Simulation summary

We ran r²SCAN on monoclinic Pu2BiK3O9 [Cm, No. 8] and found that its formation energy relative to the convex hull is 33 meV/atom, its E_coh is 4.76 eV atom⁻¹, its ρ_calc is 6.52 g/cm^3 and its spin-orbit-corrected formation energy per atom is -2.335 eV atom⁻¹. When cubic PuPrRb2O6 [Fm-3m, No. 225] is calculated with r²SCAN, the Pu–O nearest-neighbor distance is 2.01 Å, the Pr–O nearest-neighbor distance is 2.38 Å and the Rb–O nearest-neighbor distance is 3.11 Å. When the interface between Be3Ti and amorphous Al2O3 is calculated with r²SCAN with HSE06 band edges (remark: a learned potential made the glass; doubtful), the hole injection barrier is 4.66 eV. When orthorhombic RbGe3As3 [Pnma, No. 62] is calculated with r²SCAN, the net magnetic moment μ is 0.00 Bohr magnetons per atom. When V2Co3Ir3 [Pmmm] is calculated with r²SCAN, the density of states at the Fermi energy including spin-orbit interaction is 0.49 per eV per atom and the cohesive energy E_c including the spin-orbit interaction is 5.58 eV atom⁻¹. When triclinic SnCu2O5 [P1, No. 1] is calculated with r²SCAN+rVV10, the highest magnetic moment on any atom is 0.58 μ_B, the μ_0M is 0.00 T and the absolute value of the spin polarization at E_F is 66 %. We ran r²SCAN + SOC on LiPbVO4 [P21/m] and found that its valence-band spin-splitting energy is 0.00 meV, its α (VB spin splitting) is 0.00 eV Å, its conduction-band spin splitting Δ_c is 0.00 meV and its conduction band spin splitting parameter α_c is 0.00 eV Å. We ran r²SCAN on orthorhombic PdMg6 [Cmcm, No. 63] and found that its unscreened plasma frequency is 5.59 eV, its v_F,rms is 8.50 ×10⁵ m/s, its ρ_0λ product is 14.5 ×10⁻¹⁶ Ω m², its lowest Drude plasma frequency is 4.81 eV, its ω_p,max is 6.18 eV and its product of resistivity and electron mean free path along the most favourable axis is 12.6 ×10⁻¹⁶ Ω m². We ran r²SCAN on a statistically disordered mixed crystal of Mg(Al0.75Rh0.25)2O4 [Fd-3m, No. 227] and found that its mixing energy per atom (ΔE_mix) is -4.1 meV/atom, its regular-solution interaction parameter is -0.077 eV per shared site, its ρ_calc is 4.34 g/cm^3 and its relative volume deviation from Vegard's law is 0.0 %. We ran r²SCAN on orthorhombic Rh4Ba2Si5 [Cmcm, No. 63] and found that its Bader partial charge averaged over Ba sites is 1.22 e, its Bader partial charge averaged over Rh sites is -1.06 e and its Bader partial charge averaged over Si sites is 0.36 e. When the orthorhombic Fe2Sr3O5 (001) surface [Immm, No. 71] (terminated by O over Sr) is calculated with r²SCAN+U, the calculated E_g,surf is 1.34 eV. We ran r²SCAN with HSE06 band edges on Cd2SeTe(001) covered by Ti3SiC2 (remark: this method failed a lab check: a barrier's change between two contacts on one III–V crystal; this method failed a lab check: a barrier's change between two nitrides or other such compounds on Si or Ge) and found that its electron injection barrier is -0.32 eV and its hole injection barrier is 1.41 eV. When trigonal SnMn2F6 [P-31m, No. 162] is calculated with r²SCAN+U, the formation energy relative to the convex hull is 68 meV/atom, the ρ_calc is 4.20 g/cm^3 and the spin-orbit-corrected formation energy per atom is -2.703 eV atom⁻¹. When tetragonal SnPtMnO6 [P42nm, No. 102] is calculated with r²SCAN+U, the shear modulus of elasticity is 78.4 GPa, the E is 211 GPa, the Poisson ratio is 0.35, the ρ_calc is 7.97 g/cm^3, the inverse volume compressibility is 226 GPa and the A_U is 9.3. We ran SevenNet-l3i5 (machine-learned potential) on Lu2CN2O2 [P63/mmc] and found that its lowest zone-center optical phonon frequency (negative if imaginary) is 22.26 cm^-1. We ran GGA-PBEsol on a neutral Hf-site vacancy (V_Hf) (15-fold site) in monoclinic RuHf2Si2 [C2/m, No. 12] (30-atom simulation cell) and found that its near-Fermi-level density of states (DOS, window half-width ≈ 0.4 eV) is 0.516 states/eV per atom.